Compound; Space group; Case; Theory; Result
CuAg3Si2Se6; P1; -; GGA-PBEsol; lowest Γ-point phonon frequency excluding acoustic modes (imaginary reported as negative) 28.08 cm^-1
chalcopyrite cadmium silicon arsenide; -; +1% equibiaxial strain in (100); HSE06; lowest Γ-point phonon frequency excluding acoustic modes (imaginary reported as negative) 53.22 cm^-1
SrB2ZrS3O3; P1; -; PBE0-1/3; lowest Γ-point phonon frequency excluding acoustic modes (imaginary reported as negative) 80.74 cm^-1
Ga2Se2Te; I41md; -1% uniaxial strain along [001]; r²SCAN; "lowest Γ-point phonon frequency excluding acoustic modes (imaginary reported as negative) 45.35 cm^-1; average electronic part of the relative permittivity 6.291; polarization-averaged long-wavelength refractive index 2.508; linear birefringence (e-ray index minus o-ray index) -0.100"